First-principles data

crystal & space group & functional & conventional cell volume (Z = 2) [Å³] \\
\hline
calcium iron iridium oxide (Ca$_{2}$FeIrO$_{6}$) & P2$_{1}$/c, #14 & r2SCAN+U & 227.4 \\